First-principles data

r2SCAN predicts that cubic O3 Si1 Sn1 [No. 221] has a cell volume of 49.74 Å³ and a number of atoms in the cell of 5.